| Crystal | Symmetry | Case | Theory | Result |
|---|---|---|---|---|
| Ac2S2Te | P-3m1, #164 | (11-20) surface, 7.3 Å slab | HSE06 | calculated direct gap Eg,dir 2.340 eV |
| Mn6GaAl | P4/mmm | - | r²SCAN | principal EFG component Vzz at the Ga site -0.34 ×10²¹ V/m²; EFG asymmetry parameter η at the Ga site 0.00; unsigned quadrupole coupling constant (QCC) of Ga 1.41 MHz; highest Ga NQR frequency 0.707 MHz; principal EFG component Vzz at the Al site 1.01 ×10²¹ V/m²; EFG asymmetry parameter η at the Al site 0.00 |
| In4Se3S2 | C2/m, #12 | - | MACE-MPA-0 (machine-learned potential) | E_form -0.5 eV per atom |
| potassium lithium copper arsenide KLi2Cu3As2 | R-3m, #166 | - | r²SCAN | volume per atom 20 A^3/atom |
| Sr2CuO2Cl | R-3m, #166 | - | r²SCAN | principal EFG component Vzz at the Sr site 10.6 ×10²¹ V/m²; EFG asymmetry parameter η at the Sr site 0.00; unsigned quadrupole coupling constant (QCC) of Sr 78.5 MHz; highest Sr NQR frequency 13.1 MHz; principal EFG component Vzz at the Cu site -10.0 ×10²¹ V/m²; EFG asymmetry parameter η at the Cu site 0.00 |
| Ca10(PO4)6S | P-3, #147 | - | HSE06 | calculated E_gap 5.2 eV |
| cesium erbium hafnium telluride Cs2Er2HfTe6 | C2/m, #12 | - | r2SCAN+rVV10 | closest Hf–Te contact distance 2.91 Å; closest Er–Te contact distance 3.04 Å; closest Cs–Te contact distance 3.75 Å |
| cesium strontium uranium selenide Cs3Sr2USe6 | C2/m, #12 | at T = 600 K | r2SCAN+rVV10 | lattice thermal conductivity along the a axis 0.76 W/mK; b-direction phonon thermal conductivity kph 0.69 W/mK; c-axis lattice thermal conductivity 0.63 W/mK |
| Hf2Ir2Al intermetallic | Immm, #71 | - | r²SCAN | resistivity × MFP, worst axis 24.2 ×10⁻¹⁶ Ω m² |
| Rh2Zn6Ga intermetallic | C2/m, #12 | - | r²SCAN | average Bader volume of Rh 17.5 Å^3; average Bader volume of Zn 12.8 Å^3; average Bader volume of Ga 12.2 Å^3 |
| interface between Nb(110) and baddeleyite-structured HfO2(001) | - | - | r2SCAN+rVV10 | equilibrium interfacial distance d0 1.47 Å |
| C4H16I4N2O2Pb | P21/c | (100) surface, ending in OH over H, H and H | r2SCAN+rVV10 | calculated surface gap 2.28 eV |